SrAuZnGa (R3m, #160)
functional: WC
unit cell volume (hexagonal axes): 275.7 Å³
number of atoms in the cell: 12